Simulation summary

Ga4CdSb4S (R3m, rhombohedral) by r2SCAN+rVV10 and r2SCAN → mean longitudinal polar phonon 29 meV
FeBiSr2O6 (P2_1/c, monoclinic), 300 K by r2SCAN+U → frequency below which heat is carried in 100 nm grains (50%) 64 cm-1, frequency below which heat is carried in 100 nm grains (90%) 276 cm-1
Pu3Cs4O10 (Amm2, orthorhombic) by r²SCAN → effective density of valence states at 300 K 2.1e+20 per cm³, distance to the next valence band of its spin 0.18 eV, distance to the valence top of the other spin 1.07 eV
amorphous As0.21Se0.67S0.12 by r²SCAN (remark: a learned potential made the glass) → static dielectric constant 8.644
amorphous Ge0.39As0.22Te0.39 by r2SCAN+rVV10 (remark: a learned potential made the glass; this method failed its lab check; its conductivities tend to be low) → Allen-Feldman thermal conductivity (100 K) 0.148 W/(m K), Allen-Feldman thermal conductivity (150 K) 0.156 W/(m K), Allen-Feldman thermal conductivity (200 K) 0.159 W/(m K), Allen-Feldman thermal conductivity (250 K) 0.160 W/(m K), Allen-Feldman thermal conductivity (400 K) 0.162 W/(m K), Allen-Feldman thermal conductivity (500 K) 0.163 W/(m K)
amorphous Zn–Sn–O (20 at.% Zn, 20 at.% Sn and 60 at.% O), C substituting for O, site-mean value, EF = 0 eV relative to the VBM, reservoirs graphite and molecular O2 by r²SCAN (remark: the same calculation in HSE06 failed its lab check; a learned potential made the glass) → formation energy (charge +2) 2.32 eV, formation energy (charge 0) 6.16 eV, formation energy (charge -1) 8.27 eV, formation energy (charge -2) 10.00 eV
ScRbTe2 (P-3m1, trigonal) by PET-OMAD-S (machine-learned potential) → bulk modulus 31 GPa
chromium monouranate (CrUO4) (Pbcn, orthorhombic) by r2SCAN+U → bulk over shear modulus 2.64, longitudinal sound speed 6.05 km/s, transverse sound speed 3.03 km/s, mean sound speed 3.40 km/s, Debye temperature 440 K, minimum lattice thermal conductivity 1.3 W/(m K)
IrMnSrSi2 (I-4m2, tetragonal) by r²SCAN → electrons per atom (filled shells, Mn 3d) 5.8, band centre from the Fermi level (filled shells, Mn 3d) -2.88 eV, electrons per atom (filled shells, Ir 5d) 8.2, band centre from the Fermi level (filled shells, Ir 5d) -3.46 eV, electrons per atom (filled shells, Si 3p) 3.2, band centre from the Fermi level (filled shells, Si 3p) -3.46 eV
Ti2IrTe6 (C2/m) by r2SCAN+rVV10 (remark: metallic, and in good metals electrons carry most of the heat) → bulk over shear modulus 1.82, longitudinal sound speed 2.74 km/s, transverse sound speed 1.54 km/s, mean sound speed 1.71 km/s, Debye temperature 170 K, minimum lattice thermal conductivity 0.36 W/(m K)
Co3Fe4P6O24 (P-1, triclinic) by r2SCAN+U → bulk over shear modulus 2.08, longitudinal sound speed 7.19 km/s, transverse sound speed 3.89 km/s, mean sound speed 4.34 km/s, Debye temperature 580 K, minimum lattice thermal conductivity 1.7 W/(m K)
ordered Cd0.25Zn0.75S0.25Te0.75 (Amm2, orthorhombic) by GGA-PBEsol → mean electron mass 0.10 m_e
In3Au2Ba3 (Cmcm, orthorhombic) by r²SCAN → colour CIELAB (L*) 73, colour CIELAB (a*) 3, colour CIELAB (b*) 0.00, colour CIELAB (C*) 3
GaScS3 (Pnma, orthorhombic) by r²SCAN → highest polar longitudinal frequency 415 cm-1
YAlO3 (Pnma), interstitial Y by HSE → transition level above valence band (+2/+1) 5.27 eV, transition level below conduction band (+2/+1) 2.16 eV, transition level above valence band (+1/0) 6.49 eV, transition level below conduction band (+1/0) 0.94 eV
AlNb4C3 MAX phase by r²SCAN → permittivity at 633 nm (ε1) 12, permittivity at 633 nm (ε2) 36
Al3GaIn2P6 (P3m1, trigonal), neutral P vacancy (site 1 of 6), simulation box of 36 atoms by r²SCAN → mean outward shift of the defect site's first shell of neighbours -0.246 Å, largest shift of a host atom 0.391 Å
Ca2Ti3O8 (P63mc) by r²SCAN → mean Bader basin volume (Ca) 12.6 Å³, mean Bader basin volume (Ti) 7.0 Å³, mean Bader basin volume (O) 14.9 Å³
Zn6ZrMg (Amm2, orthorhombic) by r²SCAN → volume 16.0 Å³/atom
ordered SnSe0.5S1.5 (Pmc2_1, orthorhombic), at the lattice parameters of Pb2SeS3 by r²SCAN → mean distance to the nearest neighbour 2.399 Å, mean distance from the Sn site to its 8 nearest neighbours 3.132 Å
Au4Pd3Hf2 (C2/m, monoclinic) by r²SCAN → colour CIELAB (L*) 75, colour CIELAB (a*) 1, colour CIELAB (b*) -1, colour CIELAB (C*) 1
ThCaTl2Se4 (P2/m, monoclinic) by HSE → calculated least direct gap 1.92 eV, calculated band gap with spin-orbit coupling 1.83 eV, calculated least direct gap with spin-orbit coupling 1.88 eV
SnPb3Cs6Te (P6_3mc, hexagonal), start: r²SCAN by derived from DFT (r2SCAN) → band gap of the r2SCAN run from which G0W0 starts 1.21 eV
Ba6Bi2Al12O27 (R3) by r²SCAN → electron density of states mass 3.3 m_e, effective density of conduction states at 300 K 1.5e+20 per cm³, distance to the next conduction band 0.02 eV, hole mass 12 m_e, hole density of states mass 11 m_e, effective density of valence states at 300 K 8.6e+20 per cm³
CoSi4O10 (P4/ncc, tetragonal) by rVV10 → calculated band gap 0.81 eV
ZrCu2Ba2S5 (C2/m, monoclinic) by r²SCAN → strongest infrared line 123 cm-1, strongest infrared line's intensity 1176 km/mol, total infrared intensity 4217 km/mol, highest polar longitudinal frequency 334 cm-1
Pnma SnS(100)/F-43m InSb(111)A stack by r2SCAN+rVV10 → work of separation 0.41 J/m², shortest distance across 3.13 Å
BeY2O4 (Pnma, orthorhombic), negative charge carriers (e⁻) by HSE06 + SOC → highest power factor over relaxation time (300 K) 3.0 ×10¹⁰ W/(m K² s), highest power factor over relaxation time (600 K) 8.2 ×10¹⁰ W/(m K² s), highest power factor over relaxation time (900 K) 14 ×10¹⁰ W/(m K² s)
ScRhAl2 (Cmcm) by r²SCAN → field gradient Vzz (Sc) -4.12 ×10²¹ V/m², field gradient's asymmetry (Sc) 0.76, quadrupole coupling size (Sc) 21.9 MHz, highest NQR line (Sc) 4.40 MHz, field gradient Vzz (Rh) -4.33 ×10²¹ V/m², field gradient's asymmetry (Rh) 0.81
Th4CeO10 (R-3m, rhombohedral) by r²SCAN → energy above hull 5 meV/atom, cohesive energy 7.84 eV/atom, density 9.44 g/cm³, formation energy with spin-orbit coupling -4.094 eV/atom
HfLaCa2As4 (P2/m, monoclinic) by r2SCAN+rVV10 → elastic constant (C11) 112 GPa, elastic constant (C12) 39.1 GPa, elastic constant (C13) 51.7 GPa, elastic constant (C22) 115 GPa, elastic constant (C23) 50.1 GPa, elastic constant (C33) 94.7 GPa
GaZn3Sr2 (Cm, monoclinic) by r²SCAN → mean Bader charge (Sr) 1.32 e, mean Bader charge (Zn) -0.59 e, mean Bader charge (Ga) -0.85 e